[r2SCAN+rVV10] BiNiO2F [Cm]: total magnetic moment per atom = 0.00 μB/atom
[r²SCAN] rhombohedral Na4CrRh3S8 [R-3m, #166]: effective mass of electrons in the (001) plane = 0.41 m_0, electron effective mass along c = 0.97 m_0
[r²SCAN] trigonal Mg3Be3Se5Te [P3m1, #156]: ΔEf = -1.05 eV per atom
[r²SCAN] orthorhombic ordered Ba0.7Ca0.3 [Amm2, #38]: cohesive energy per atom = 2.03 eV per atom, D_calc = 3.05 g/cm^3
[r²SCAN] Ba3Ir(CN)3 [P63/m], at 300 K: κph = 2.0 W m⁻¹ K⁻¹, κL (isotopically pure) = 2.0 W m⁻¹ K⁻¹, lattice component of thermal diffusivity = 1.3 mm²/s, isochoric heat capacity Cv = 1.47 MJ/(m³ K)
[PET-OMat-S (machine-learned potential)] orthorhombic BeMg2SeTe2 [Imm2, #44], -2.4% biaxial strain in the (010) plane: energy difference ΔE with respect to the unstrained lattice = 7.326 meV per atom, average of the two in-plane principal stresses (tension taken as positive) = -1.807 GPa
[r2SCAN with HSE06 band edges] TaB2/GaN(0001) (remark: this method failed its lab check): φBn = 1.60 eV, φBp = 1.56 eV
[r²SCAN] La5YGa6 [Cmmm]: wavelength of the reflectance dip = 610 nm, reflectance at the dip minimum = 60 %
[r2SCAN with HSE06 band edges] orthorhombic lanthanum selenite [Pnma, #62], substitutional nitrogen on the oxygen site, site 8d at 0.07 0.04 0.85 (remark: further charges may be stable): ε(+3/+2) − Ev = 0.51 eV, Ec − ε(+3/+2) = 4.54 eV, ε(+2/+1) − Ev = 1.02 eV, Ec − ε(+2/+1) = 4.03 eV, ε(+1/-1) − Ev = 1.90 eV, Ec − ε(+1/-1) = 3.15 eV
[r²SCAN] tetragonal Ca2LaY [P4mm, #99], (110) face, 7.9 Å film: electron work function = 2.80 eV
[HSE06] Ta2SiGe [P2/m]: bulk modulus = 185 GPa
[rMGGAC] cubic Na3Zn [Fm-3m, #225]: near-Fermi-level density of states (DOS, window half-width ≈ 0.2 eV) = 0.442 states/eV per atom, mean Fermi speed = 8.097 10⁵ m/s